{"compound": "UBi₂Cs₂S₆", "space_group": "No. 12", "method": "r2SCAN+rVV10", "magnitude of m_s(U) with SOC [μ_B]": 1.77}
{"compound": "K2PuBr6", "space_group": "C2/m", "method": "r2SCAN+rVV10", "magnitude of m_s(Pu) with SOC [μ_B]": 3.81, "total m_s (with SOC) [μB per formula unit]": 3.87}
{"compound": "K2UBr2Cl4", "space_group": "C2/m", "method": "r2SCAN+U", "magnitude of m_s(U) with SOC [μ_B]": 1.76, "total m_s (with SOC) [μB per formula unit]": 1.90}
{"compound": "Sn₂PuInBr₈", "space_group": "No. 2", "method": "r2SCAN+U", "magnitude of m_s(Pu) with SOC [μ_B]": 4.66, "total m_s (with SOC) [μB per formula unit]": 4.86}
{"compound": "UCd₂Na₃O₆", "space_group": "No. 12", "method": "r2SCAN+U", "magnitude of m_s(U) with SOC [μ_B]": 0.85, "total m_s (with SOC) [μB per formula unit]": 0.95}
{"compound": "GdCo₂CmO₆", "space_group": "No. 26", "method": "r2SCAN+U", "magnitude of m_s(Gd) with SOC [μ_B]": 6.83, "Cm spin moment magnitude (with SOC) [μ_B]": 6.17}
{"compound": "MnSr₂TeO₆", "space_group": "No. 87", "method": "r2SCAN+U", "magnitude of m_s(Mn) with SOC [μ_B]": 4.18}
{"compound": "PuInCl₅", "space_group": "No. 1", "method": "r2SCAN+U", "magnitude of m_s(Pu) with SOC [μ_B]": 4.55}
{"compound": "NiPt5Te12", "space_group": "C2/m", "method": "r2SCAN+rVV10", "magnitude of m_s(Ni) with SOC [μ_B]": 0.41}
{"compound": "Ti₂SrSb₂O", "space_group": "No. 123", "method": "r²SCAN", "magnitude of m_s(Ti) with SOC [μ_B]": 0.47}
{"compound": "Sn₃Pd₂CoMg₃", "space_group": "No. 189", "method": "r²SCAN", "magnitude of m_s(Co) with SOC [μ_B]": 0.97}
{"compound": "MoTlLiBr₆", "space_group": "No. 147", "method": "r2SCAN+U+rVV10", "magnitude of m_s(Mo) with SOC [μ_B]": 2.23}
{"compound": "K2TlNi3F12", "space_group": "R-3m", "method": "r2SCAN+U", "magnitude of m_s(Ni) with SOC [μ_B]": 1.53, "total m_s (with SOC) [μB per formula unit]": 5.00}
{"compound": "TiTaZn2", "space_group": "P4mm", "method": "r²SCAN", "magnitude of m_s(Ti) with SOC [μ_B]": 0.62, "total m_s (with SOC) [μB per formula unit]": 0.77}
{"compound": "Fr₂LiCmBr₆", "space_group": "No. 225", "method": "r2SCAN+rVV10", "Cm spin moment magnitude (with SOC) [μ_B]": 6.56, "total m_s (with SOC) [μB per formula unit]": 6.84}
{"compound": "PaCeBa₂N₄", "space_group": "No. 10", "method": "r²SCAN", "magnitude of m_s(Ce) with SOC [μ_B]": 0.18, "total m_s (with SOC) [μB per formula unit]": 0.33}
{"compound": "RbNiPu2Se4", "space_group": "Cmcm", "method": "r2SCAN+rVV10", "magnitude of m_s(Ni) with SOC [μ_B]": 0.85, "magnitude of m_s(Pu) with SOC [μ_B]": 4.63}
{"compound": "Li6U2ZrN6", "space_group": "P-31m", "method": "r²SCAN", "magnitude of m_s(U) with SOC [μ_B]": 1.38}
{"compound": "Mn2CoAu", "space_group": "P4/mmm", "method": "r²SCAN", "magnitude of m_s(Mn) with SOC [μ_B]": 3.79, "magnitude of m_s(Co) with SOC [μ_B]": 1.70}
{"compound": "CrCmO₄", "space_group": "No. 98", "method": "r2SCAN+U", "magnitude of m_s(Cr) with SOC [μ_B]": 0.89, "Cm spin moment magnitude (with SOC) [μ_B]": 6.23, "total m_s (with SOC) [μB per formula unit]": 7.83}
{"compound": "MnCs₂Po₂", "space_group": "No. 72", "method": "r2SCAN+rVV10", "magnitude of m_s(Mn) with SOC [μ_B]": 4.38}
{"compound": "W₃NpTl₂O₁₂", "space_group": "No. 166", "method": "r2SCAN+U", "magnitude of m_s(Np) with SOC [μ_B]": 2.45}
{"compound": "NbPtNiO₆", "space_group": "No. 102", "method": "r2SCAN+U", "magnitude of m_s(Ni) with SOC [μ_B]": 1.71, "magnitude of m_s(Pt) with SOC [μ_B]": 0.19, "magnitude of m_s(O) with SOC [μ_B]": 0.11, "total m_s (with SOC) [μB per formula unit]": 2.67}
{"compound": "BaAc3Fe4O12", "space_group": "Amm2", "method": "r2SCAN+U", "magnitude of m_s(Fe) with SOC [μ_B]": 3.81}